Calculated properties

Q: What does r2SCAN+rVV10 with HSE06 band edges give for Fd-3m La2Hf2O7 (110) on a Cc Ga2Se3 (010) substrate?
A: The barrier height for holes going from La2Hf2O7 to Ga2Se3 is -2.11 eV and the barrier height for electrons going from Ga2Se3 to La2Hf2O7 is 1.74 eV.